Simulation summary

crystal	symmetry	functional	result
HfSe	I41md	LDA	volume of the unit cell (8 atoms) 149.2 Å³; volume per atom 18.65 Å³
trigonal In4N2PSb	P3m1, No. 156	PBEsol	volume of the unit cell 173.8 Å³; number of atoms in the cell 8; volume per atom 21.73 Å³